DFT results

DFT-r2SCAN run on CsGdMnSe3 [Cmcm, orthorhombic] finished: Curie–Weiss θ = -151 K
DFT-PBEsol run on LaAlSeS [Pm, monoclinic] finished: G_VRH = 40.67 GPa, Young's modulus (Voigt–Reuss–Hill average) = 100.8 GPa, highest phonon frequency at q = 0 for the cell used in the calculation = 378.1 cm^-1, Voigt-Reuss-Hill Poisson ratio ν_VRH = 0.239, polycrystalline longitudinal elastic wave velocity vl = 4.779 km s⁻¹, transverse sound velocity vt of the polycrystalline aggregate = 2.800 km s⁻¹
DFT-r2SCAN run on CrGe4 [I4/mmm] finished: density = 6.34 g/cm3, energy relative to competing phases = 157 meV per atom, E_coh per atom = 3.65 eV per atom, N(EF) = 0.38 per eV per atom
r²SCAN+rVV10 run on PbThI6 [P-31c, trigonal] finished: Pb phonon band center = 57 cm^-1, Th phonon band center = 92 cm^-1, I phonon band center = 68 cm^-1
r²SCAN+rVV10 run on RbNaGe2As2 [P3m1, trigonal] finished: mh* (ab plane) = 1.7 m₀, mh* (∥ c) = 0.12 m₀
r²SCAN+rVV10 run on CdZn3Se4 [P-4m2, tetragonal] finished: vibrational Helmholtz free energy at 50 K = 26 meV per atom, vibrational Helmholtz free energy at 100 K = 21 meV per atom, vibrational Helmholtz free energy at 200 K = -2 meV per atom, vibrational Helmholtz free energy at 298 K = -35 meV per atom, vibrational Helmholtz free energy at 600 K = -183 meV per atom, vibrational Helmholtz free energy at 1000 K = -438 meV per atom
DFT-r2SCAN run on Zr2Rh2Sn [P4/mbm, tetragonal] finished: resistivity–mean free path product along the worst axis = 26.9 ×10⁻¹⁶ Ω m²
DFT-r2SCAN run on Ta4Mo3 [C2/m, monoclinic] finished: resistivity–mean free path product along the worst axis = 13.1 ×10⁻¹⁶ Ω m²
DFT-r2SCAN run on CrRu2MoN4 [P-3m1, trigonal] finished: a-axis lattice constant = 2.831 Å, cell length c = 11.06 Å, density = 8.786 g/cm3, average nearest-neighbour interatomic distance = 2.083 Å
r²SCAN+U and HSE06 run on SrCo(AsO4)(OH) [P212121] finished: maximum polar LO phonon wavenumber = 3537 cm^-1
DFT-r2SCAN run on NbIr [P4/mmm, tetragonal], +1.6% biaxial strain in the (110) plane, other dimensions held (remark: without LO-TO splitting) finished: highest-frequency Γ mode without LO–TO splitting = 186 cm^-1
DFT-r2SCAN run on Sc3Al [Pm-3m, cubic] finished: calculated bandgap energy = 0.00 eV